At the revTPSS level, mullite-type Bi2Fe4O9 shows a conventional cell volume of 405.9 Å³ and a number of atoms in the cell of 30.

At the r2SCAN level, the Zr-Ti-Ir compound Zr5TiIr2 [P-4m2, No. 115] shows a cell volume V of 152.6 Å³, a number of formula units Z of 1 and a volume per atom of 19.07 Å³.

At the PBEsol level, ZnIn3Se3S [Pm-3m, No. 221] shows a volume of the unit cell of 177.9 Å³, a number of formula units Z of 1 and a volume per atom of 22.24 Å³.

At the HSE06+D3 level, potassium magnesium bismuth telluride (KMg2BiTe) [Pnma, No. 62] shows a conventional cell volume (Z = 4) of 628.0 Å³ and a volume per atom of 31.40 Å³.

At the PBEsol level, the Sr-Pt-Al compound Sr2Pt2Al3 [C2/m, No. 12] shows a conventional cell volume of 303.9 Å³, a number of atoms in the cell of 14 and a volume per atom of 21.71 Å³.

According to r2SCAN+rVV10, In3GaN4 [P63mc] has a cell volume V of 229.1 Å³ and a number of formula units Z of 2.

According to r2SCAN, the Ni-Ru-Zn compound Ni6RuZn [P-6m2, No. 187] has a unit cell volume of 90.08 Å³ and a number of atoms in the cell of 8.

At the PBEsol level, the Mg-Ti-Pt compound MgTi2Pt3 [P4/mmm, No. 123] shows a unit-cell volume of 90.79 Å³ and a number of formula units Z of 1.

At the r2SCAN level, potassium palladium sulfide (K2PdS2) [Immm, No. 71] shows a unit-cell volume of 242.6 Å³, a number of formula units Z of 2 and a volume per atom of 24.26 Å³.

According to r2SCAN+U, lithium cerium plutonium fluoride (Li2CePuF8) [I-4, No. 82] has a cell volume V (24 atoms) of 319.7 Å³.

At the r2SCAN level, USbSe [P4/nmm, No. 129] shows a unit cell volume of 158.4 Å³ and a number of formula units Z of 2.

According to PBEsol, magnesium cadmium telluride (MgCd2Te3) [Immm, No. 71] has a unit cell volume (12 atoms) of 320.8 Å³.

At the HSE06 level, AlTiO2(AsO4) [C2, No. 5] shows a unit cell volume (36 atoms) of 457.2 Å³.

According to r2SCAN, FeMo2O4(SO4)2 [P-1] has a unit cell volume (Z = 2) of 497.8 Å³.

According to rVV10, ScOI [C2/m] has a volume of the unit cell of 544.5 Å³, a number of atoms in the cell of 24 and a volume per atom of 22.69 Å³.

At the HSE06 level, chalcopyrite BeSiP2 shows a cell volume of 265.2 Å³ and a number of formula units Z of 4.

According to PBEsol, In2NAs [P-4m2] has a cell volume V (Z = 1) of 84.58 Å³.

At the PBE+U level, Gd2CrSbO7 [Imma, No. 74] shows a conventional cell volume (Z = 4) of 561.9 Å³.

According to MS-PBEl, LaSiBi2 [P4/mmm, No. 123] has a volume of the unit cell (4 atoms) of 109.7 Å³.

At the r2SCAN level, Ca3Ni7Pd2 [R-3m] shows a unit cell volume (hexagonal axes, 36 atoms) of 541.8 Å³.

According to r2SCAN+U, BaLaNiPaO6 [Pc, No. 7] has a conventional cell volume (Z = 2) of 292.0 Å³.

According to LDA, wurtzite gallium(III) nitride [P6_3mc, No. 186] has a volume of the conventional unit cell (4 atoms) of 44.76 Å³.

According to r2SCAN, CuGaSi2O6 [R3, No. 146] has a unit cell volume (hexagonal axes) of 267.1 Å³, a number of atoms in the cell of 30 and a volume per atom of 8.903 Å³.

According to GFN1-xTB (tight binding), GeSi5 [Imm2] has a volume of the conventional unit cell of 268.5 Å³ and a number of formula units Z of 2.

According to r2SCAN, Al4BAs4Sb [R3m] has a volume of the conventional unit cell (hexagonal axes, Z = 3) of 671.8 Å³.

According to r2SCAN, Lu3C2I [P-3m1] has a volume of the conventional unit cell (Z = 1) of 115.5 Å³.

At the r2SCAN level, Hf2BN [R3m, No. 160] shows a cell volume (hexagonal axes) of 597.1 Å³ and a number of atoms in the cell of 48.

According to r2SCAN+SOC, barium aluminum germanide (Ba2Al7Ge) [P-4m2, No. 115] has a unit cell volume of 236.2 Å³, a number of atoms in the cell of 10 and a volume per atom of 23.62 Å³.

At the r2SCAN level, CaPtH6 [R-3m] shows a cell volume (hexagonal axes) of 223.2 Å³ and a number of formula units Z of 3.

According to PBEsol, lead cadmium telluride (PbCdTe2) [P4/mmm, No. 123] has a unit-cell volume (Z = 1) of 121.1 Å³.

At the r2SCAN+D3(BJ) level, calcium zinc phosphide (CaZn2P2) [P-3m1, No. 164] shows a conventional cell volume of 93.10 Å³, a number of formula units Z of 1 and a volume per atom of 18.62 Å³.

According to r2SCAN, calcium lanthanum copper telluride (CaLaCuTe3) [P2_1/m, No. 11] has a conventional cell volume (Z = 2) of 384.7 Å³.